Simulation summary

According to r2SCAN+rVV10, interstitial C in AgSn2Sb3 (space group Cc) has a volume that one added C atom takes up of -1.3 Å³ and a change of the cell's net moment with one C atom added of 0.00 μB.